Calculated properties

## PuInBr₅ [P1̄]
r2SCAN+rVV10 results
energy above the convex hull: 159 meV per atom
cohesive energy: 3.31 eV per atom
theoretical density: 5.36 g/cm3
formation energy with SOC: -1.321 eV per atom

## HfPbS₃ [Pnma]
r2SCAN+rVV10 results
energy above the convex hull: 0.0 meV per atom
cohesive energy: 5.17 eV per atom
theoretical density: 6.81 g/cm3
formation energy with SOC: -1.321 eV per atom
measured: density = 6.84 g/cm³ (orthorhombic, X-ray density)

## Ba₂UO₁₀P₂ [C2/m]
r2SCAN results
energy above the convex hull: 6 meV per atom
cohesive energy: 6.08 eV per atom
theoretical density: 5.19 g/cm3
formation energy with SOC: -3.111 eV per atom

## AlInMgS₄ [I4̄]
r2SCAN results
energy above the convex hull: 15 meV per atom
cohesive energy: 4.00 eV per atom
theoretical density: 2.90 g/cm3

## Sm3Co11B4 [P6/mmm]
r2SCAN results
energy above the convex hull: 54 meV per atom
theoretical density: 8.76 g/cm3
net magnetisation without the 4f contribution: 10.17 μB per formula unit

## InTl₃O₆ [R3̄]
r2SCAN results
energy above the convex hull: 19 meV per atom
cohesive energy: 3.60 eV per atom
theoretical density: 9.47 g/cm3
formation energy with SOC: -1.001 eV per atom

## CdCs₂F₄ [I4/mmm]
r2SCAN results
energy above the convex hull: 0.0 meV per atom
cohesive energy: 3.63 eV per atom
theoretical density: 5.10 g/cm3

## Pd2GeO6 [C2/m]
r2SCAN+rVV10 results
energy above the convex hull: 76 meV per atom
cohesive energy: 4.23 eV per atom
theoretical density: 6.31 g/cm3

## Tl₄HgOSe [P2₁/m]
r2SCAN+rVV10 results
energy above the convex hull: 39 meV per atom
cohesive energy: 2.68 eV per atom
theoretical density: 9.54 g/cm3
formation energy with SOC: -0.368 eV per atom

## TiMn₂S₆ [C2/m]
r2SCAN+rVV10 results
energy above the convex hull: 14 meV per atom
cohesive energy: 4.39 eV per atom
theoretical density: 3.41 g/cm3

## ZnRb₃Cs₃F₈ [R3̄m]
r2SCAN results
energy above the convex hull: 55 meV per atom
cohesive energy: 3.66 eV per atom
theoretical density: 4.05 g/cm3

## FeKCs₂OF₅ [I4mm]
r2SCAN+U results
energy above the convex hull: 82 meV per atom
theoretical density: 4.33 g/cm3

## TbCu3Fe4O12 [Im-3]
r2SCAN+U results
remark: 4f levels left out
energy above the convex hull: 41 meV per atom
theoretical density: 6.35 g/cm3
net magnetisation without the 4f contribution: 0.00 μB per formula unit

## RaTl2Po2 [R-3m]
r2SCAN+rVV10 results
energy above the convex hull: 12 meV per atom
cohesive energy: 3.08 eV per atom
theoretical density: 8.47 g/cm3
formation energy with SOC: -0.744 eV per atom

## C₈HCsN₄O₂ [P1̄]
r2SCAN+rVV10 results
energy above the convex hull: 283 meV per atom
cohesive energy: 5.81 eV per atom
theoretical density: 2.33 g/cm3

## Cd₂BiCsBr₈ [C2/m]
r2SCAN+rVV10 results
energy above the convex hull: 82 meV per atom
cohesive energy: 2.57 eV per atom
theoretical density: 4.65 g/cm3
formation energy with SOC: -1.054 eV per atom

## Ca3Sc2Si3O12 [Ia-3d]
r2SCAN results
energy above the convex hull: 0.0 meV per atom
cohesive energy: 6.58 eV per atom
theoretical density: 3.52 g/cm3

## C₁₂H₁₇FN₂O₃ [P1̄]
r2SCAN+rVV10 results
energy above the convex hull: 176 meV per atom
cohesive energy: 4.66 eV per atom
theoretical density: 1.44 g/cm3

## C₁₆H₂₈CuN₂O₁₀S₄ [P1̄]
r2SCAN+rVV10 results
energy above the convex hull: 136 meV per atom
cohesive energy: 4.46 eV per atom
theoretical density: 1.75 g/cm3

## Re₂Ac₃O₁₀ [C2/m]
r2SCAN results
energy above the convex hull: 0.0 meV per atom
cohesive energy: 6.47 eV per atom
theoretical density: 9.45 g/cm3
formation energy with SOC: -2.855 eV per atom

## Ga₃Sr₃SbSi₂O₁₄ [P321]
r2SCAN results
energy above the convex hull: 0.0 meV per atom
cohesive energy: 5.56 eV per atom
theoretical density: 4.79 g/cm3
formation energy with SOC: -2.706 eV per atom

## RbLuMnS3 [Cmcm]
r2SCAN+rVV10 results
energy above the convex hull: 4 meV per atom
cohesive energy: 4.80 eV per atom
theoretical density: 4.59 g/cm3

## Ag(IO3)2 [P21]
r2SCAN results
energy above the convex hull: 24 meV per atom
cohesive energy: 2.74 eV per atom
theoretical density: 5.34 g/cm3
formation energy with SOC: -0.230 eV per atom

## Si₂C₃H₆Cl₄ [P1̄]
r2SCAN+rVV10 results
energy above the convex hull: 28 meV per atom
cohesive energy: 4.12 eV per atom
theoretical density: 1.73 g/cm3